r2SCAN meta-GGA gives B4Mo3W3 in Amm2, No. 38 a unit cell volume of 228.6 Å³ and a number of formula units Z of 2.
r2SCAN+SOC gives Nb4Ta in I4/mmm, No. 139 a unit cell volume of 180.1 Å³ and a number of formula units Z of 2.
DFT (PBEsol) gives FPdSe2 in C222_1, No. 20 a unit cell volume (16 atoms) of 295.2 Å³ and a volume per atom of 18.45 Å³.
MACE-MPA-0 (machine-learned potential) predicts that IKO6Pt in P312, No. 149 has a volume of the conventional unit cell of 145.9 Å³, a number of atoms in the cell of 9 and a volume per atom of 16.21 Å³.
PET-OMat-S (machine-learned potential) predicts that BiGaHf2Pt2 in Cm, No. 8 has a unit cell volume of 257.7 Å³ and a number of formula units Z of 2.
PET-MAD-S 1.6 (machine-learned potential) predicts that BOs in Immm, No. 71 has a unit cell volume (8 atoms) of 83.91 Å³.
DFT (PBEsol) gives NaSe2Y in R-3m, No. 166 a unit cell volume (hexagonal axes) of 299.0 Å³ and a number of atoms in the cell of 12.
r2SCAN meta-GGA predicts that CaGe3Zn4 in P4/mmm, No. 123 has a cell volume V of 148.9 Å³ and a number of formula units Z of 1.
MACE-MPA-0 (machine-learned potential) predicts that Lu2Fe2O3Se2 in I4/mmm has a volume of the conventional unit cell of 290.2 Å³ and a number of atoms in the cell of 18.
MACE-MPA-0 (machine-learned potential) gives Y2MnNiO6 in P-6m2 a cell volume V of 129.1 Å³, a number of atoms in the cell of 10 and a volume per atom of 12.91 Å³.
HSE12s gives CCoY in P4_2/mmc, No. 131 (remark: doubtful) a cell volume (Z = 2) of 96.38 Å³ and a volume per atom of 16.06 Å³.
r2SCAN meta-GGA predicts that AsGeNi2Sr in I4mm, No. 107 has a volume of the unit cell of 177.2 Å³, a number of atoms in the cell of 10 and a volume per atom of 17.72 Å³.
HSE06 hybrid DFT gives K4Se4Th in P-1, No. 2 a unit cell volume (Z = 1) of 336.8 Å³.
HSEsol gives CaGaSr in P4/nmm, No. 129 a conventional cell volume (6 atoms) of 200.4 Å³.
r2SCAN+D4 predicts that BiScAlTe3 in R-3m has a unit cell volume (hexagonal axes, Z = 6) of 1193 Å³.
SCAN gives CsN3 in P4/mmm, No. 123 a volume of the unit cell of 90.24 Å³, a number of atoms in the cell of 4 and a volume per atom of 22.56 Å³.
DFT (PBEsol) gives Ru4Rh3Ni in P-6m2 a unit cell volume of 104.8 Å³ and a number of atoms in the cell of 8.
r2SCAN+U predicts that BaCe2O4 in Pnma, No. 62 has a volume of the conventional unit cell (Z = 4) of 489.2 Å³ and a volume per atom of 17.47 Å³.
DFT-LDA predicts that C3Ta3Ti2W in P3m1, No. 156 has a unit cell volume (Z = 1) of 115.4 Å³.
PET-OMAD-S (machine-learned potential) predicts that LaPb2Ru2Sr in P4mm, No. 99 has a volume of the conventional unit cell (Z = 1) of 155.4 Å³.
r2SCAN meta-GGA gives PtCu2Be9 in P-4m2 a unit-cell volume of 107.6 Å³ and a number of atoms in the cell of 12.
r2SCAN+rVV10 predicts that brucite Mg(OH)2 in P-3m1 has a conventional cell volume of 39.20 Å³, a number of atoms in the cell of 5 and a volume per atom of 7.840 Å³.
PBEsol+U predicts that B-Nb2O5 in C2/c, No. 15 has a unit-cell volume (Z = 4) of 334.8 Å³.
r2SCAN meta-GGA gives As3Cs2Mg4Na2P in I4mm, No. 107 a cell volume V of 688.4 Å³, a number of formula units Z of 2 and a volume per atom of 28.68 Å³.